Simulation summary

CdCON2H4Cl2 (P-1), electrons | r2SCAN+SOC | thermoelectric power (TEP) at 900 K with doping of 1e+18 per cubic centimetre -574 μV/K | thermoelectric power (TEP) at 900 K with doping of 1e+19 per cubic centimetre -377 μV/K | thermoelectric power (TEP) at 900 K with doping of 1e+20 per cubic centimetre -189 μV/K | thermoelectric power (TEP) at 900 K with doping of 1e+21 per cubic centimetre -45 μV/K
Zn2PdMg (I4/mmm, no. 139) | r2SCAN | E_f -0.44 eV atom⁻¹
AuRhFe2 (I4/mmm, no. 139) | r2SCAN | plasma frequency 6.04 eV | root mean square (RMS) electron velocity on the Fermi surface 5.81 ×10⁵ m/s | bulk resistivity × electron mean free path 9.96 ×10⁻¹⁶ Ω m² | smallest intraband plasma frequency 5.97 eV | ωp,max 6.07 eV | ρλ along the most favorable axis 9.19 ×10⁻¹⁶ Ω m²
Pnma BaBr2(001) on C2/c Nb2O5(100), fit 2 | r2SCAN+rVV10 with HSE06 band edges | barrier height for holes going from BaBr2 to Nb2O5 1.88 eV | barrier height for electrons going from Nb2O5 to BaBr2 2.97 eV
Cd3S2Te (Cm, no. 8), +4.5% biaxial (001) strain at constant perpendicular cell length | PET-OMat-S (machine-learned potential) | strain energy per atom 35.08 meV/atom | ⟨σ∥⟩ (tension positive) 3.825 GPa
crystalline Ta on amorphous HfO2 | r2SCAN with HSE06 band edges (remark: a learned potential made the glass; doubtful) | Schottky barrier Φp 4.16 eV
Sr2ZnN2(001) [I4/mmm] on a barium oxide (100) [Fm-3m] substrate | r2SCAN+rVV10 | work of separation W_sep 1.53 J/m^2 | shortest nearest-neighbour distance across the interface 2.49 angstrom | interface dipole (ID) -0.306 eV
Sr7H12At2 (P-6, no. 174) | r2SCAN | electron DOS effective mass 2.8 mₑ | 300 K effective density of conduction-band states NC 1.2e+20 cm⁻³ | splitting between the lowest and second-lowest conduction bands 0.14 eV | hole effective mass mh* 2.1 mₑ | mdh* 3.6 mₑ | valence band effective density of states Nv at room temperature 1.7e+20 cm⁻³
PdHo2BaO5 (P4/mbm, no. 127), T/K = 600 | r2SCAN | single-grain lattice thermal conductivity κl (a axis, 100 nm grain) 1.5 W/(m·K) | lattice thermal conductivity along the b axis within a single 100 nm grain 1.5 W/(m·K) | c-axis lattice thermal conductivity of a single 100 nm grain 2.0 W/(m·K)
Pu3InCs2O12 (C2/m, no. 12) | r2SCAN+U | E_f -2.37 eV atom⁻¹
NaSb (P21/c, no. 14) | r2SCAN+rVV10 | CBM effective mass 0.38 mₑ
RuCo3 (P63/mmc, no. 194) | r2SCAN | logarithmic derivative of the magnetic moment with respect to volume 1.77 | bulk modulus (K) 194 GPa